* Nb₂TaHfC₃N (P4/mmm): r²SCAN with the coupling to phonons Sommerfeld coefficient γ in r2SCAN 14.67 mJ/(mol K²)
* ScMoC2 (P63/mmc): r²SCAN with the coupling to phonons Sommerfeld coefficient γ in r2SCAN 26.98 mJ/(mol K²)
* FeAl3Si2 (Pbcn): r²SCAN with the coupling to phonons Sommerfeld coefficient γ in r2SCAN 6.44 mJ/(mol K²)
* Ta5Ge3 (I4/mcm): r²SCAN with the coupling to phonons Sommerfeld coefficient γ in r2SCAN 10.31 mJ/(mol K²)
* HfScGe₄ (Amm2): r²SCAN with the coupling to phonons Sommerfeld coefficient γ in r2SCAN 4.78 mJ/(mol K²)